* LiAcS2 (space group R-3m, No. 166): DD-r2SCANH with spin-orbit coupling DD-r2SCANH minimum direct gap minus fundamental gap 0.51 eV
* K2HgI2F2 (space group I4/mmm, No. 139): DD-r2SCANH with spin-orbit coupling DD-r2SCANH minimum direct gap minus fundamental gap 0.14 eV
* Sr2GaHf2N5 (space group P3m1, No. 156): DD-r2SCANH with spin-orbit coupling DD-r2SCANH minimum direct gap minus fundamental gap 0.72 eV
* Cs2PdI2Cl4 (space group I4/mmm, No. 139): DD-r2SCANH with spin-orbit coupling DD-r2SCANH minimum direct gap minus fundamental gap 0.30 eV
* NaPF6 (sodium hexafluorophosphate) (space group R-3, No. 148): DD-r2SCANH DD-r2SCANH minimum direct gap minus fundamental gap 0.05 eV
* rosiaite-type strontium metaantimonate: DD-r2SCANH with spin-orbit coupling DD-r2SCANH minimum direct gap minus fundamental gap 0.19 eV
* K2PdBrF3 (space group Amm2, No. 38): DD-r2SCANH with spin-orbit coupling DD-r2SCANH minimum direct gap minus fundamental gap 0.02 eV
* K2Se3 (potassium triselenide) (space group Pnma, No. 62): DD-r2SCANH with spin-orbit coupling DD-r2SCANH minimum direct gap minus fundamental gap 0.06 eV
* LaSeBr (space group P21/c): DD-r2SCANH with spin-orbit coupling DD-r2SCANH minimum direct gap minus fundamental gap 0.04 eV
* CsWOF5 (space group Cm, No. 8): DD-r2SCANH with spin-orbit coupling DD-r2SCANH minimum direct gap minus fundamental gap 0.04 eV
* NaLaS2 (space group R-3m): DD-r2SCANH with spin-orbit coupling DD-r2SCANH minimum direct gap minus fundamental gap 0.44 eV
* RbCuSe (space group P4/nmm): DD-r2SCANH with spin-orbit coupling DD-r2SCANH minimum direct gap minus fundamental gap 0.04 eV
* CaAl2O(BO3)2 (space group R-3c, No. 167): DD-r2SCANH DD-r2SCANH minimum direct gap minus fundamental gap 0.00 eV
* Mg2ZnTeO6 (space group P-1, No. 2): DD-r2SCANH with spin-orbit coupling DD-r2SCANH minimum direct gap minus fundamental gap 0.04 eV
* BaNbSbO6 (space group Pc, No. 7): DD-r2SCANH with spin-orbit coupling DD-r2SCANH minimum direct gap minus fundamental gap 0.81 eV
* KSbSe2 (space group Cc): DD-r2SCANH with spin-orbit coupling DD-r2SCANH minimum direct gap minus fundamental gap 0.04 eV
* NaLaTa2O7 (space group I-4m2, No. 119): DD-r2SCANH with spin-orbit coupling DD-r2SCANH minimum direct gap minus fundamental gap 0.20 eV
* Sr3SnSe4 (space group R3m): DD-r2SCANH with spin-orbit coupling DD-r2SCANH minimum direct gap minus fundamental gap 0.00 eV
* ArAs2 (space group P63/mmc, No. 194): DD-r2SCANH with spin-orbit coupling DD-r2SCANH minimum direct gap minus fundamental gap 0.60 eV
* double perovskite calcium magnesium tungstate: DD-r2SCANH with spin-orbit coupling DD-r2SCANH minimum direct gap minus fundamental gap 0.05 eV
* orthorhombic SrSnO3 (space group Pnma): DD-r2SCANH with spin-orbit coupling DD-r2SCANH minimum direct gap minus fundamental gap 0.04 eV
* Sc4N2S3 (space group Pnna, No. 52): DD-r2SCANH DD-r2SCANH minimum direct gap minus fundamental gap 0.07 eV
* AuScS2 (space group R-3m, No. 166): DD-r2SCANH with spin-orbit coupling DD-r2SCANH minimum direct gap minus fundamental gap 0.97 eV
* LiSnBr3 (space group P63, No. 173): DD-r2SCANH with spin-orbit coupling DD-r2SCANH minimum direct gap minus fundamental gap 0.28 eV